CaMgHgPb (space group F-43m) by r2SCAN -> unit cell volume (16 atoms) 408.8 Å³
orthorhombic CeSb₃V (space group Pbcm, No. 57) by r²SCAN+rVV10 -> volume of the conventional unit cell (Z = 4) 502.8 Å³
rhombohedral F₆FrRu (space group R3̄, No. 148) by HSE12 -> volume of the unit cell (hexagonal axes, Z = 3) 485.4 Å³
hexagonal HfN₆Ta₅ (space group P6̄m2, No. 187) by r2SCAN -> cell volume V (Z = 1) 129.2 Å³
hexagonal AlCdY (space group P6₃/mmc, No. 194) by PET-OMat-S (machine-learned potential) -> cell volume 137.7 Å³, number of atoms in the cell 6
BaGeO3 (space group P212121) by PBEsol -> unit cell volume (20 atoms) 334.7 Å³, volume per atom 16.73 Å³
trigonal Bi₂C₃In₂Ti₂Zr₄ (space group P3̄m1, No. 164) by r2SCAN -> unit cell volume (Z = 1) 249.2 Å³, volume per atom 19.17 Å³
tetragonal CrIr₂Ni₉ (space group P4/mmm, No. 123) by r2SCAN -> volume of the unit cell (Z = 1) 138.2 Å³
karrooite (MgO₅Ti₂) by PBEsol -> cell volume V 361.5 Å³, number of formula units Z 4
rhombohedral Ca₃PbSe₄ (space group R3̄m, No. 166) by r²SCAN+rVV10 -> volume of the conventional unit cell (hexagonal axes) 639.8 Å³, number of formula units Z 3
monoclinic Mo₃Nb₂Se₁₀ (space group Cm, No. 8) by rVV10 -> unit cell volume (Z = 2) 653.6 Å³
orthorhombic CGe₃Pb₂Sn₂ (space group Pmm2, No. 25) by HISS -> volume of the conventional unit cell (8 atoms) 206.5 Å³